When orthorhombic tantalum pentoxide (Pmmn) is calculated with DFT (PBE), the volume of the unit cell is 197.6 Å³ and the number of formula units Z is 2.
We ran DFT (r2SCAN) on tetragonal Ta4NiAl (P4/mcc) and found that its volume of the unit cell is 196.2 Å³ and its number of atoms in the cell is 12.
When AlB2-type CrB2 (P6/mmm) is calculated with HISS, the volume of the unit cell (3 atoms) is 23.77 Å³.
We ran r2SCAN+rVV10 on tetragonal Li2BaSnSe4 (I-42m) and found that its volume of the unit cell (16 atoms) is 429.6 Å³ and its volume per atom is 26.85 Å³.
When orthorhombic ScBeC2 (Amm2) is calculated with DFT (r2SCAN), the volume of the unit cell is 78.00 Å³ and the number of formula units Z is 2.
When rhombohedral ScAgSeTe (R-3m) is calculated with hybrid DFT (HSE06), the volume of the unit cell (hexagonal axes, Z = 6) is 595.6 Å³.
We ran DFT (r2SCAN) on hexagonal La5Ge3N (P6_3/mcm) and found that its volume of the unit cell is 479.7 Å³ and its number of atoms in the cell is 18.
We ran DFT-LDA on tetragonal InB3As4 (P-4m2) and found that its volume of the unit cell is 130.1 Å³ and its number of atoms in the cell is 8.
When rhombohedral CsHgN3O6 (R3) is calculated with PET-OMat-S (machine-learned potential), the volume of the unit cell (hexagonal axes) is 554.8 Å³ and the number of atoms in the cell is 33.
When orthorhombic SrTbCuS3 (Cmcm) is calculated with DFT (r2SCAN), the volume of the unit cell (Z = 4) is 525.6 Å³ and the volume per atom is 21.90 Å³.
We ran DFT (r2SCAN) on cubic U2NiGa6 (Fm-3m) and found that its volume of the unit cell is 649.8 Å³ and its number of atoms in the cell is 36.
When rhombohedral MnFe2Al4 (R-3m) is calculated with DFT (PBEsol) (remark: not the ground state), the volume of the unit cell (hexagonal axes) is 276.6 Å³, the number of atoms in the cell is 21 and the volume per atom is 13.17 Å³.